DFT results

CuAu-ordered Ga2SbAs [P-4m2] was studied in DFT (PBEsol), where its cell volume (4 atoms) equals 102.3 Å³.
ZnHg$_3$Se$_2$Te$_2$ [R3m] was studied in Stillinger-Weber (force field), where its unit-cell volume (hexagonal axes) equals 708.5 Å³ and its number of formula units Z equals 3.
barium digermanide [P6/mmm] was studied in PET-OMat-S (machine-learned potential), where its cell volume V (3 atoms) equals 87.09 Å³.
Within hybrid DFT (HSE06), BeZn3Se2Te2 [Pmm2] is found to have a volume of the unit cell of 194.6 Å³ and a number of formula units Z of 1.
Within DFT (r2SCAN), barium palladium germanide (Ba$_2$Pd$_5$Ge$_3$) [Ibam] is found to have a unit cell volume of 846.0 Å³, a number of formula units Z of 4 and a volume per atom of 21.15 Å³.
Nd4InSbS9 [P4_32_12, No. 96] was studied in HSE06+D3, where its unit cell volume (120 atoms) equals 2752 Å³ and its volume per atom equals 22.93 Å³.
palladium gold oxide (Pd$_5$Au$_2$O$_8$) [Fdd2] was studied in DFT (r2SCAN), where its volume of the conventional unit cell (120 atoms) equals 1590 Å³ and its volume per atom equals 13.25 Å³.
Within r²SCAN+U, thorium plutonium oxide (ThPuO$_4$) [R$\bar{3}$m] is found to have a unit cell volume (hexagonal axes, 18 atoms) of 250.7 Å³.